Nb3Mo3AgAl (space group Pmm2) by PET-OMat-S (machine-learned potential) → conventional cell volume (8 atoms) 134.7 Å³, volume per atom 16.83 Å³